First-principles data

With LDA, we obtain for a (10-11)-oriented Ge2 La1 Mn6 Sn4 surface in P6/mmm (4.1 Å thick) a computed electronic band gap of 0.00 eV. Calculations on CB electrons in Bi1 Ga1 Se3 in Ama2 with HSE06 + SOC yield a S (600 K, doping 1e+18 cm⁻³) of -515 uV/K, a S (600 K, doping 1e+19 cm⁻³) of -323 uV/K, a S (600 K, doping 1e+20 cm⁻³) of -172 uV/K and a S (600 K, doping 1e+21 cm⁻³) of -68 uV/K.